Computed values

| Compound | Space group | Theory | Surface energy per unit area [J/m2] |
|---|---|---|---|
| Nb3Si(150) surface | I-4, tetragonal | r²SCAN | 2.52 |